Q: What does GGA-PBEsol give for Na2PtCl6 (space group Fm-3m, #225)?
A: The unit-cell volume (36 atoms) is 853.9 Å³ and the volume per atom is 23.72 Å³.

Task: estimate the GGA-PBEsol result for MgPd3Cu2 (space group P-3m1, #164).
Answer: unit cell volume 81.73 Å³ and number of atoms in the cell 6

Task: estimate the PET-OMat-S (machine-learned potential) result for HfZrCuAl (space group F-43m, #216).
Answer: volume of the conventional unit cell (16 atoms) 294.5 Å³ and volume per atom 18.41 Å³

Q: What does GGA-PBEsol give for SmScO3 (space group Pnma)?
A: The unit cell volume (Z = 4) is 249.6 Å³ and the volume per atom is 12.48 Å³.